Simulation summary

tetragonal AcC2N4Na in I422 by r2SCAN -> basal-plane hole effective mass 1.1 m₀, effective hole mass along the crystallographic c axis 2.2 m₀
triclinic C6H14O2S2 in P-1 by r2SCAN+rVV10 -> effective hole mass along a direction 26 degrees from the crystallographic b axis 2.4 m₀, valence-band hole effective mass at an angle of 29° to a 4.9 m₀, hole effective mass at 4° from [1−1−1] 8.1 m₀
monoclinic CrGeLiS3 in P2_1/m by r2SCAN+rVV10 -> hole effective mass along [010] 0.58 m₀, effective hole mass parallel to a 2.5 m₀, hole effective mass mh* normal to the (001) plane 12 m₀
tetragonal HfO4Sn in I4_1md by r2SCAN -> basal-plane hole effective mass 1.8 m₀, effective hole mass along the crystallographic c axis 2.0 m₀
tetragonal Cs4O12Pu3Rb in I4/mmm by r2SCAN -> basal-plane hole effective mass 8.0 m₀, effective hole mass along the crystallographic c axis 2.4 m₀
low-temperature germanium disulfide in Fdd2 by r2SCAN+rVV10 -> effective hole mass parallel to a 6.6 m₀, effective hole mass along the crystallographic c axis 7.5 m₀, hole effective mass along [010] 10 m₀
monoclinic AsCLi3NiO7 in P2_1/m by r2SCAN+U -> hole effective mass perpendicular to the bc plane 7.7 m₀, hole effective mass along [010] 9.6 m₀, effective hole mass along the crystallographic c axis 38 m₀
PtBr2Cl2 in Cmmm by r2SCAN+rVV10 -> effective hole mass along the crystallographic c axis 1.3 m₀, effective hole mass parallel to a 1.5 m₀
monoclinic Ac2CoO6Pb in P2_1/c by r2SCAN+U -> hole effective mass mh* normal to the (001) plane 0.78 m₀, hole effective mass along [010] 1.4 m₀, effective hole mass parallel to a 1.5 m₀
monoclinic Cl6NpTl2 in P2_1/c by r2SCAN+rVV10 -> valence-band hole effective mass at an angle of 2° to a 12 m₀, hole effective mass along [010] 21 m₀, hole eff. mass (2° from ab-plane normal) 43 m₀
monoclinic Ag2Br6Cs2Pb in C2/m by r2SCAN+rVV10 -> mh at 6° to [001] 0.80 m₀, hole effective mass along [010] 1.2 m₀, hole effective mass at 6 degrees from the direction perpendicular to the bc plane 2.0 m₀
triclinic Br7Fe2K2 in P-1 by r2SCAN+U+rVV10 -> effective hole mass parallel to a 14 m₀
Mg3TeO6 in P21/c by r2SCAN -> hole effective mass along [010] 4.1 m₀, hole effective mass at 22 degrees from the direction perpendicular to the bc plane 5.4 m₀, hole effective mass at 3° from [10−1] 11 m₀
CsCaCo2Cl8 in P-1 by r2SCAN+U+rVV10 -> hole effective mass at 7° from [1−11] 3.2 m₀, valence-band hole effective mass at an angle of 25° to a 28 m₀
monoclinic C8H8Cu2N8 in P2_1/c by r2SCAN+rVV10 -> effective hole mass along the crystallographic c axis 1.9 m₀, hole effective mass along [010] 9.9 m₀, hole effective mass perpendicular to the bc plane 36 m₀
tetragonal Br5K2Pd in I4mm by r2SCAN+rVV10 -> basal-plane hole effective mass 1.2 m₀, effective hole mass along the crystallographic c axis 1.6 m₀
monoclinic Cl6SnV2 in C2/m by r2SCAN+U+rVV10 -> hole effective mass along [010] 3.3 m₀, hole effective mass at 6° from [101] 8.0 m₀, hole effective mass at 19° from [10−1] 12 m₀
Li3Ca2TaO6 in C2/m by r2SCAN -> hole eff. mass (6° from ab-plane normal) 1.4 m₀, valence-band hole effective mass at an angle of 6° to a 5.0 m₀, hole effective mass along [010] 5.0 m₀
Fe7Ti5O18 in P1 by r2SCAN+U -> valence-band hole effective mass at an angle of 19° to a 7.5 m₀, hole effective mass at 8° from [111] 14 m₀, hole effective mass at 16° from [01−1] 33 m₀
orthorhombic InS4ScZn in Imma by r2SCAN -> effective hole mass parallel to a 0.33 m₀, effective hole mass along the crystallographic c axis 1.5 m₀, hole effective mass along [010] 3.6 m₀
monoclinic BrO2PbTl in P2_1/m by r2SCAN+rVV10 -> hole effective mass at 10° from [101] 1.2 m₀, hole effective mass along [010] 2.3 m₀, hole effective mass at 24 degrees from the direction perpendicular to the bc plane 11 m₀
triclinic Ag5Ca2F12 in P-1 by r2SCAN -> valence-band hole effective mass at an angle of 2° to a 3.4 m₀, hole effective mass at 10° from [01−1] 24 m₀
Na2CaMnAl2(PO4)2(OH)2F4 in P-1 by r2SCAN+U -> hole effective mass at 7° from [1−10] 15 m₀
tetragonal KNaCmTaO5 in P4/nmm by r2SCAN -> basal-plane hole effective mass 2.0 m₀
monoclinic BiCl6Y in C2 by r2SCAN+rVV10 -> hole effective mass at 19 degrees from the direction perpendicular to the bc plane 2.1 m₀, mh at 19° to [001] 4.4 m₀, hole effective mass along [010] 5.7 m₀
NaCuMg2F8 in Cmmm by r2SCAN -> hole effective mass along [010] 3.5 m₀, effective hole mass parallel to a 45 m₀
Cs2AgBaCl5 in Cmc21 by r2SCAN+rVV10 -> effective hole mass parallel to a 1.6 m₀, effective hole mass along the crystallographic c axis 2.2 m₀
monoclinic Ca3OSe2 in C2/c by r2SCAN -> hole effective mass at 24 degrees from the direction perpendicular to the bc plane 1.2 m₀, mh* along [10−1] 1.6 m₀, hole effective mass along [010] 1.7 m₀
trigonal Br6CsCuTc in P312 by r2SCAN+rVV10 -> basal-plane hole effective mass 37 m₀
monoclinic C6H10N2S2 in C2/c by r2SCAN+rVV10 -> effective hole mass along the crystallographic c axis 3.4 m₀, hole effective mass along [010] 7.7 m₀
TlScSnCl6 in P312 by r2SCAN+rVV10 -> basal-plane hole effective mass 6.7 m₀, effective hole mass along the crystallographic c axis 5.4 m₀
monoclinic AgCuF6Sc in C2/c by r2SCAN -> hole effective mass at 12° from [10−1] 8.6 m₀, hole effective mass along [010] 26 m₀, hole effective mass at 20° from [101] 29 m₀